DFT results

| Compound | Space group | Case | Method | m<sub>e</sub>* [m0] |
|---|---|---|---|---|
| BiCdBaH | P3m1 | - | r2SCAN-L | 0.07 |
| rhombohedral Au3Bi2KRb2 | R-3m, rhombohedral | shear strain of +3% between the [0001] and [11-20] directions | HSE06 | 0.38 |
| Sn<sub>2</sub>SrS<sub>4</sub> | Pnma | - | r2SCAN+rVV10 | 0.80 |
| NpY<sub>2</sub>Rb<sub>2</sub>Se<sub>6</sub> | C2/m | - | r2SCAN+rVV10 | 6.10 |
| SnZrSe<sub>2</sub>S<sub>2</sub> | P-4 | (110)-plane biaxial strain: +0.8% | r2SCAN | 0.64 |
| TiSHCl | R3m | (0001)-plane biaxial strain: -0.8% | LDA | 1.11 |
| beta-Ga<sub>2</sub>Se<sub>3</sub> | Cc | shear strain of +1.8% between the [100] and [010] directions | GLLB-SC | 0.18 |
| Zr<sub>2</sub>HfS<sub>3</sub>Se<sub>3</sub> | P3m1 | - | EV93 | 0.64 |
| C12H16N2O5 | P-1 | - | r2SCAN+rVV10 | 3.10 |
| antifluorite Be<sub>2</sub>C | - | - | HSE06 | 0.28 |
| hexagonal La2O3 | P-3m1 | - | r2SCAN | 1.70 |
| Y2Ru2O7 | Fd-3m | - | r2SCAN | 1.30 |